{"compound": "rhombohedral AgAsO₃", "space_group": "R3̄, no. 148", "system": "conduction electrons", "method": "HSE06 with spin–orbit coupling", "peak thermoelectric power factor per relaxation time at 300 K [×10¹⁰ W/(m K² s)]": 2.3, "peak thermoelectric power factor per relaxation time at 600 K [×10¹⁰ W/(m K² s)]": 6.3, "peak thermoelectric power factor per relaxation time at 900 K [×10¹⁰ W/(m K² s)]": 11}
{"compound": "tetragonal intermetallic HfMoSn₄", "space_group": "I4/mcm, no. 140", "method": "r²SCAN", "DOS(EF) (with SOC) [per eV per atom]": 0.17}